First-principles data

SrW2O6 (C2/m); r²SCAN+rVV10; conventional cell volume (18 atoms): 249.1 Å³
RhAl2 (P4/mmm, No. 123); PBEsol; conventional cell volume (3 atoms): 50.04 Å³; volume per atom: 16.68 Å³
MoFe2Al (Fm-3m, No. 225); EAM (force field) (remark: not the ground state); conventional cell volume (16 atoms): 218.6 Å³
Ge2Si3 (Imma, No. 74); GFN1-xTB (tight binding); conventional cell volume: 458.4 Å³; number of formula units Z: 4; volume per atom: 22.92 Å³
Pd2AgCu3 (P4/mmm, No. 123); PET-OMat-S (machine-learned potential); conventional cell volume (6 atoms): 83.87 Å³
Fe2Pt3Pd3 (P4mm, No. 99); PBEsol; conventional cell volume: 113.2 Å³; number of atoms in the cell: 8
LiBaBi (P-62m, No. 189); SevenNet-0 (machine-learned potential); conventional cell volume: 318.5 Å³; number of atoms in the cell: 9; volume per atom: 35.39 Å³
Ca2InN (P6_3/mmc, No. 194); r²SCAN+rVV10; conventional cell volume (Z = 2): 181.3 Å³; volume per atom: 22.66 Å³